crystal & method & remark & result \\
\hline
α-BiNbO4(010)/orthorhombic Ge2ON2(110) stack & r2SCAN+rVV10 with HSE06 band edges & - & valence offset (film less substrate) 0.10 eV \\
Fddd InOF(100) on F-43m SiGe(110) & r2SCAN+rVV10 with HSE06 band edges & - & valence offset (film less substrate) -3.51 eV; conduction offset (film less substrate) -1.37 eV \\
P4/nmm BaHCl(001) on Ibam Ba2ZnSb2(010) & r2SCAN+rVV10 with HSE06 band edges & - & valence offset (film less substrate) -3.22 eV; conduction offset (film less substrate) 0.60 eV \\
monoclinic Bi2O3(11-1)/cubic Ar(111) stack & r2SCAN+rVV10 with HSE06 band edges & - & valence offset (film less substrate) 5.36 eV \\
trigonal ZrS2(0001)/trigonal CaMg2Bi2(0001) stack, coincidence cell 2 & r2SCAN+rVV10 with HSE06 band edges & - & valence offset (film less substrate) -1.83 eV; conduction offset (film less substrate) -0.728 eV \\
Fd-3m La2Hf2O7(110) on Cmcm Ta3N5(001) & r2SCAN+rVV10 with HSE06 band edges & - & valence offset (film less substrate) -1.34 eV; conduction offset (film less substrate) 2.33 eV \\
hexagonal BN(0001)/orthorhombic CaNb2O4(011) stack & r2SCAN+rVV10 with HSE06 band edges & - & valence offset (film less substrate) -3.38 eV; conduction offset (film less substrate) 0.05 eV \\
cubic InSb(110)/tetragonal PbTiO3(100) stack & r2SCAN+rVV10 with HSE06 band edges & - & valence offset (film less substrate) 1.56 eV; conduction offset (film less substrate) -1.21 eV \\
F-43m InP(100) on I-42d CuAlTe2(001), fit 2 & r2SCAN+rVV10 with HSE06 band edges & not checked against measurements & valence offset (film less substrate) -0.71 eV; conduction offset (film less substrate) -1.44 eV \\
Pa-3 RuSe2(100) on Amm2 BaTiO3(100) & r2SCAN+rVV10 with HSE06 band edges & - & valence offset (film less substrate) 0.89 eV; conduction offset (film less substrate) -1.40 eV \\
half-Heusler NdPdBi(110)/cubic PbSe(110) stack, coincidence cell 2 & r2SCAN+rVV10 with HSE06 band edges & 4f levels left out & valence offset (film less substrate) 0.730 eV; conduction offset (film less substrate) 0.632 eV \\
F-43m ZnSe(110) on R3c BiFeO3(11-20) & r2SCAN+rVV10 with HSE06 band edges & - & valence offset (film less substrate) 1.24 eV; conduction offset (film less substrate) 0.20 eV \\
tetragonal SnO2(101)/orthorhombic Mg2SiO4(100) stack & r2SCAN+rVV10 with HSE06 band edges & - & valence offset (film less substrate) 0.11 eV; conduction offset (film less substrate) -3.81 eV \\
tetragonal CdGeAs2(110)/cubic CdS(110) stack & hybrid DFT (HSE06) & not checked against measurements & valence offset (film less substrate) 1.38 eV; conduction offset (film less substrate) -0.27 eV \\
cubic SrZrO3(100)/tetragonal MgF2(100) stack & r2SCAN+rVV10 with HSE06 band edges & - & valence offset (film less substrate) 3.04 eV; conduction offset (film less substrate) -1.75 eV \\
hexagonal WS2(0001)/tetragonal BaTiO3(100) stack & r2SCAN+rVV10 with HSE06 band edges & - & valence offset (film less substrate) 1.61 eV; conduction offset (film less substrate) -0.17 eV \\